DFT results

At the SevenNet-0 (machine-learned potential) level, AlGaInN₄Sc [P2/m, #10] shows a cell volume V of 86.06 Å³, a number of atoms in the cell of 8 and a volume per atom of 10.76 Å³.

At the PBE level, BrCsPSc [R3m, #160] shows a cell volume V (hexagonal axes, Z = 3) of 363.7 Å³.

According to rVV10, MoPt₂S₆ [C2/m, #12] has a cell volume V (18 atoms) of 367.8 Å³.

At the MACE-MPA-0 (machine-learned potential) level, TiCoSi [Pnma] shows a cell volume V (12 atoms) of 157.4 Å³.

At the r2SCAN+rVV10 level, Cd₂Ge₄MnRe₅ [Cmmm, #65] (remark: not the ground state) shows a cell volume V of 424.2 Å³ and a number of formula units Z of 2.

According to PET-OMAD-S (machine-learned potential), Hf₂Te [C2/m, #12] has a cell volume V (24 atoms) of 558.0 Å³ and a volume per atom of 23.25 Å³.

According to r2SCAN, As₂CaMgRb₂ [P4̄m2, #115] has a cell volume V of 190.2 Å³ and a number of formula units Z of 1.

At the SevenNet-0 (machine-learned potential) level, MnP-type TeZr shows a cell volume V of 198.7 Å³ and a number of atoms in the cell of 8.